orthorhombic Cs3VI2Br3 (space group Cmcm, orthorhombic) by r2SCAN+U -> unit-cell volume (Z = 4) 1520 Å³
InSH (space group P-6m2) by PBEsol -> unit cell volume (Z = 1) 42.65 Å³
orthorhombic SrIn4AgPd2 (space group Immm, orthorhombic) by HSE06 -> unit cell volume 360.3 Å³, number of formula units Z 2, volume per atom 22.52 Å³
trigonal Mn2Fe3Al4 (space group P-3m1, trigonal) by r²SCAN -> unit cell volume (Z = 1) 117.7 Å³
hexagonal TaAl (space group P-6m2, hexagonal) by LDA -> cell volume 33.05 Å³, number of formula units Z 1, volume per atom 16.53 Å³
triclinic BaAg2SnTe2SSe (space group P1, triclinic) by PBEsol -> unit-cell volume (8 atoms) 232.7 Å³
CoAg2AuIn2 (space group P-4m2) by MACE-MPA-0 (machine-learned potential) -> unit-cell volume (Z = 1) 115.6 Å³, volume per atom 19.26 Å³
monoclinic ZnPdBr6 (space group C2/m, monoclinic) by r2SCAN+rVV10 -> cell volume (Z = 2) 493.4 Å³